LaZnAl3 (space group I-4m2, no. 119) by DFT-r2SCAN => plasma frequency 3.49 eV, root mean square (RMS) electron velocity on the Fermi surface 6.07 ×10⁵ m/s, product of resistivity and mean free path 26.2 ×10⁻¹⁶ Ω m², ħω_p,min 3.17 eV, maximum plasma energy ħω_p 3.63 eV, product of bulk resistivity and mean free path (ρ_0λ) along the optimal axis 25.1 ×10⁻¹⁶ Ω m²
LaMgPt4Ga2 (space group R-3m, no. 166) by DFT-r2SCAN => plasma frequency 4.94 eV, root mean square (RMS) electron velocity on the Fermi surface 6.87 ×10⁵ m/s, product of resistivity and mean free path 15.0 ×10⁻¹⁶ Ω m², ħω_p,min 3.56 eV, maximum plasma energy ħω_p 5.50 eV, product of bulk resistivity and mean free path (ρ_0λ) along the optimal axis 12.5 ×10⁻¹⁶ Ω m²
cubic PbVO3 (space group Pm-3m) by r2SCAN+U => plasma frequency 3.19 eV, root mean square (RMS) electron velocity on the Fermi surface 3.93 ×10⁵ m/s, product of resistivity and mean free path 19.2 ×10⁻¹⁶ Ω m², spin polarisation of the current 100 %
CuNb2Te4 (space group C2/m, no. 12) by DFT-r2SCAN => plasma frequency 2.54 eV, root mean square (RMS) electron velocity on the Fermi surface 3.49 ×10⁵ m/s, product of resistivity and mean free path 28.6 ×10⁻¹⁶ Ω m², ħω_p,min 2.05 eV, maximum plasma energy ħω_p 3.20 eV, product of bulk resistivity and mean free path (ρ_0λ) along the optimal axis 19.3 ×10⁻¹⁶ Ω m²
VW4Si10 (space group I4/mmm, no. 139) by DFT-r2SCAN => plasma frequency 2.65 eV, root mean square (RMS) electron velocity on the Fermi surface 4.53 ×10⁵ m/s, product of resistivity and mean free path 33.6 ×10⁻¹⁶ Ω m², ħω_p,min 1.93 eV, maximum plasma energy ħω_p 2.94 eV, product of bulk resistivity and mean free path (ρ_0λ) along the optimal axis 26.9 ×10⁻¹⁶ Ω m²
RhCu3Al6 (space group P3m1, no. 156) by DFT-r2SCAN => plasma frequency 5.19 eV, root mean square (RMS) electron velocity on the Fermi surface 9.94 ×10⁵ m/s, product of resistivity and mean free path 18.4 ×10⁻¹⁶ Ω m², ħω_p,min 3.07 eV, maximum plasma energy ħω_p 5.98 eV, product of bulk resistivity and mean free path (ρ_0λ) along the optimal axis 13.9 ×10⁻¹⁶ Ω m²
AgNi2S3 (space group P-3m1, no. 164) by DFT-r2SCAN => plasma frequency 0.60 eV, root mean square (RMS) electron velocity on the Fermi surface 2.37 ×10⁵ m/s, product of resistivity and mean free path 358 ×10⁻¹⁶ Ω m², ħω_p,min 0.37 eV, maximum plasma energy ħω_p 0.68 eV, product of bulk resistivity and mean free path (ρ_0λ) along the optimal axis 285 ×10⁻¹⁶ Ω m²
HfTaMnFe (space group P4mm, no. 99) by DFT-r2SCAN => plasma frequency 3.43 eV, root mean square (RMS) electron velocity on the Fermi surface 5.35 ×10⁵ m/s, product of resistivity and mean free path 23.0 ×10⁻¹⁶ Ω m², ħω_p,min 2.86 eV, maximum plasma energy ħω_p 3.69 eV, product of bulk resistivity and mean free path (ρ_0λ) along the optimal axis 19.8 ×10⁻¹⁶ Ω m²
SrYIn2 (space group P4/mmm, no. 123) by DFT-r2SCAN => plasma frequency 4.28 eV, root mean square (RMS) electron velocity on the Fermi surface 6.18 ×10⁵ m/s, product of resistivity and mean free path 18.1 ×10⁻¹⁶ Ω m², ħω_p,min 3.91 eV, maximum plasma energy ħω_p 4.46 eV, product of bulk resistivity and mean free path (ρ_0λ) along the optimal axis 17.2 ×10⁻¹⁶ Ω m²
RuIrGaAl (space group F-43m, no. 216) by DFT-r2SCAN => plasma frequency 6.65 eV, root mean square (RMS) electron velocity on the Fermi surface 9.77 ×10⁵ m/s, product of resistivity and mean free path 10.9 ×10⁻¹⁶ Ω m²
Hg3Bi4Sb2 (space group P-1, no. 2) by r2SCAN+rVV10 => plasma frequency 3.78 eV, root mean square (RMS) electron velocity on the Fermi surface 7.68 ×10⁵ m/s, product of resistivity and mean free path 29.1 ×10⁻¹⁶ Ω m², ħω_p,min 2.31 eV, maximum plasma energy ħω_p 4.66 eV, product of bulk resistivity and mean free path (ρ_0λ) along the optimal axis 19.6 ×10⁻¹⁶ Ω m²
Ca2AuZn3Ge4 (space group P-4m2, no. 115) by DFT-r2SCAN => plasma frequency 4.54 eV, root mean square (RMS) electron velocity on the Fermi surface 7.64 ×10⁵ m/s, product of resistivity and mean free path 20.2 ×10⁻¹⁶ Ω m², ħω_p,min 2.59 eV, maximum plasma energy ħω_p 5.25 eV, product of bulk resistivity and mean free path (ρ_0λ) along the optimal axis 15.4 ×10⁻¹⁶ Ω m²
Zr3Pd4Zn4 (space group Immm, no. 71) by DFT-r2SCAN => plasma frequency 4.12 eV, root mean square (RMS) electron velocity on the Fermi surface 4.03 ×10⁵ m/s, product of resistivity and mean free path 12.9 ×10⁻¹⁶ Ω m², ħω_p,min 2.52 eV, maximum plasma energy ħω_p 5.06 eV, product of bulk resistivity and mean free path (ρ_0λ) along the optimal axis 8.79 ×10⁻¹⁶ Ω m²
VCr4Al (space group P4/mmm, no. 123) by DFT-r2SCAN => plasma frequency 3.52 eV, root mean square (RMS) electron velocity on the Fermi surface 3.63 ×10⁵ m/s, product of resistivity and mean free path 16.1 ×10⁻¹⁶ Ω m², ħω_p,min 2.63 eV, maximum plasma energy ħω_p 3.89 eV, product of bulk resistivity and mean free path (ρ_0λ) along the optimal axis 12.7 ×10⁻¹⁶ Ω m²
Ta2CSe2 (space group R-3m, no. 166) by r2SCAN+rVV10 => plasma frequency 3.25 eV, root mean square (RMS) electron velocity on the Fermi surface 6.46 ×10⁵ m/s, product of resistivity and mean free path 31.7 ×10⁻¹⁶ Ω m², ħω_p,min 1.08 eV, maximum plasma energy ħω_p 3.91 eV, product of bulk resistivity and mean free path (ρ_0λ) along the optimal axis 22.0 ×10⁻¹⁶ Ω m²
Zr3Ni2PtZn3 (space group P-62m, no. 189) by DFT-r2SCAN => plasma frequency 3.74 eV, root mean square (RMS) electron velocity on the Fermi surface 3.75 ×10⁵ m/s, product of resistivity and mean free path 13.8 ×10⁻¹⁶ Ω m², ħω_p,min 3.18 eV, maximum plasma energy ħω_p 4.66 eV, product of bulk resistivity and mean free path (ρ_0λ) along the optimal axis 9.32 ×10⁻¹⁶ Ω m²